[Boltzmann equation in r2SCAN, with Sr's mass set to 40.1] SrRh₂O₄ in Pmmn, temperature: 300, grain: 20, mass of: Sr, mass: 40.1: average lattice thermal conductivity at room temperature (BTE, r2SCAN) with the atomic mass of one element changed = 26.25 W/(m·K), maximum directional κ_L at room temperature from the r2SCAN phonon Boltzmann transport equation with one element's mass modified = 41.62 W/(m·K), r2SCAN BTE phonon thermal conductivity κ_ph in the direction of poorest heat conduction at room temperature, with one element assigned a different mass = 8.37 W/(m·K), lattice thermal conductivity anisotropy κ_max/κ_min at room temperature with one element's mass changed (BTE, r2SCAN) = 4.97, r2SCAN BTE isotope-pure κ_ph at room temperature, averaged over directions, with one element assigned a different mass = 26.35 W/(m·K), mean fractional linewidth ⟨Γ/ω⟩ at room temperature from the phonon BTE (r2SCAN, one element assigned a different mass) = 0.7 %